First-principles data

BaF7W (P2_1/c); r2SCAN+U; W–F nearest-neighbor distance 1.86 Å; Ba–F nearest-neighbor distance 2.44 Å
AgCl6Rb2Sc (Fm-3m); vdW-DF-cx; computed smallest direct gap 3.205 eV
Co6Fe (C2/m); r²SCAN; K0 204 GPa
AuInPd2 (Pmm2); HSE06 (remark: without LO-TO splitting); maximum zone-center phonon frequency (no LO-TO splitting) 175 cm^-1
AlGaSe5Sr2 (Cmc2_1), Mg_Ga; r2SCAN+rVV10 with HSE06 band edges (remark: further charges may be stable); ZPL position for electron capture by a center of charge 0 1.87 eV; structural relaxation energy after a defect of charge 0 captures an electron 0.69 eV; mean energy of the phonons coupled to electron capture by a center of charge 0 25 meV; lower bound on the Huang–Rhys factor S for electron capture in charge state 0 28.1; classical energy barrier to non-radiative electron capture by the defect in charge state 0 0.50 eV; PL peak position for radiative electron capture by the 0 charge state 1.18 eV
Fe2GeI8 (C2/m); r2SCAN+U+rVV10; main component Vzz of the EFG tensor at Fe -3.06 ×10²¹ V/m²; quadrupole asymmetry parameter for iron 0.60; main component Vzz of the EFG tensor at Ge 1.14 ×10²¹ V/m²; quadrupole asymmetry parameter for germanium 0.74; magnitude of e²qQ/h at the Ge site 5.41 MHz; highest Ge NQR frequency 0.861 MHz
Cr8Ru (I4/mmm); MACE-MPA-0 (machine-learned potential); single-crystal elastic constant C44 102.7 GPa; ν (Hill average) 0.260; longitudinal sound velocity vl (polycrystalline) 6.662 km/s; polycrystalline transverse sound velocity 3.796 km/s; elastic Debye temperature θD 548.0 K
As4Ga5N (Imm2), As_Ga[0] (next to 4 As), vs. pure elements, 30 atoms/cell; PET-OMat-S (machine-learned potential); ΔEf 1.74 eV
Ag5MgP (P4/mmm); SevenNet-l3i5 (machine-learned potential); K0 79 GPa
CrCuMgSnVZn (P1); r²SCAN (remark: the magnetic order is undecided); net magnetic moment μ 0.00 μB/atom
B2Gd2GeO8 (Pbcn); r²SCAN; antiferromagnetic ordering temperature 1.8 K; magnetic ordering temperature in the mean-field approximation 2.6 K; Curie–Weiss temperature -1.4 K; magnon energy bandwidth 0.23 meV; speed of the fastest magnons 0.075 km/s; spin-wave velocity along the slowest direction 0.05 km/s
Pb4Tl3 (I4/mmm); r²SCAN; volume-normalized absorption cross section of a small nanosphere in water (400–700 nm) 9.8 μm²/μm³; volume-normalized absorption cross section of a small nanosphere in water (700–1350 nm) 3.3 μm²/μm³
rhombohedral perovskite praseodymium aluminate, at a temperature of 300 K; r²SCAN; a-axis κph within one 100 nm crystallite 6.0 W/m-K; b-axis κph within one 100 nm crystallite 6.0 W/m-K; single-grain lattice thermal conductivity κl (c axis, 100 nm grain) 8.3 W/m-K
Ca2MoO5 (C2), at p = 6 GPa; HSE06; lowest optical phonon frequency at Γ (imaginary shown as negative) 164.3 cm^-1
barium zinc pyrovanadate (BaZnV2O7) (P2_1/c), hole carriers; r2SCAN with spin–orbit coupling (remark: The holes are so heavy that they may hop rather than move in bands, which the calculation assumes); maximum PF/τ at 300 K 6.8 ×10¹⁰ W/(m K² s); maximum PF/τ at 600 K 8.0 ×10¹⁰ W/(m K² s); maximum PF/τ at 900 K 8.7 ×10¹⁰ W/(m K² s)
K3Ca2US6 (C2/m); HSE06; computed bandgap 2.97 eV
Mg3Ir5Si2 (P4/mbm); r²SCAN; net magnetic moment μ 0.00 μB/atom
Pt4Sn3Sr2Ti (P-4m2); r²SCAN; density of states at the Fermi level 0.46 per eV per atom
BaCa2O8V2 (R-3), conduction-band electrons; HSE06 with spin–orbit coupling (remark: The electrons are so heavy that they may hop rather than move in bands, which the calculation assumes); S at carrier concentration 1e+18 cm⁻³ and T = 900 K -857 μV K⁻¹; S at carrier concentration 1e+19 cm⁻³ and T = 900 K -658 μV K⁻¹; S at carrier concentration 1e+20 cm⁻³ and T = 900 K -460 μV K⁻¹; S at carrier concentration 1e+21 cm⁻³ and T = 900 K -262 μV K⁻¹
NiPZr (P-6m2); r²SCAN; 4d orbital population per Zr atom (occupied states) 3.2; DOS-weighted average of E − EF over occupied Zr 4d states -2.74 eV; 3d orbital population per Ni atom (occupied states) 8.8; DOS-weighted average of E − EF over occupied Ni 3d states -2.55 eV; 3p orbital population per P atom (occupied states) 3.9; DOS-weighted average of E − EF over occupied P 3p states -4.68 eV
OSn2Sr2Y2 (I4/mmm); r²SCAN; ε′(633 nm) 8.5; optical dielectric constant (imaginary part, 633 nm) 9.5
BrCl2Ga (P1); N12-SX; computed smallest direct gap 4.458 eV
Br2I4NbRb2 (I4/mmm); HSE06 (remark: doubtful: a missing or small moment may come from starting with too little spin, or none); computed bandgap 0.00 eV
Co2GaIn2 (Immm); r2SCAN with spin–orbit coupling; spin-only saturation magnetization μ₀M_s 0.33 T